Within r2SCAN+rVV10, lead selenide (Pb3Se4) in P2, No. 3 is found to have a magnetic moment of 0.00 μB per formula unit.
Nb3SeS4 in P-6m2, No. 187 was studied in r2SCAN+rVV10 (remark: the magnetic order is undecided), where its magnetic moment equals 0.00 μB per formula unit.